Simulation summary

formula, symmetry, functional, result
TiSnS4, Cmmm, PET-OMat-S (machine-learned potential), unit-cell volume (12 atoms) 262.5 Å³; volume per atom 21.87 Å³
FeP2, I4/mcm, r²SCAN, unit-cell volume (Z = 4) 141.6 Å³
D019 V3Sn, -, LDA, unit-cell volume (Z = 2) 117.5 Å³
Cs6V2Cl5F7, P4/mmm, r2SCAN+U, unit-cell volume 499.0 Å³; number of atoms in the cell 20